Calculated properties

## MgAl<sub>2</sub>SnN<sub>4</sub> (space group Pc, No. 7)
r2SCAN meta-GGA results
volume of the unit cell: 191.8 Å³
number of formula units Z: 2

## ordered Sn<sub>0.5</sub>Ge<sub>0.25</sub>Si<sub>0.25</sub> (space group P3m1, No. 156)
DFT (PBE) results
conventional cell volume: 234.1 Å³
number of atoms in the cell: 8
volume per atom: 29.26 Å³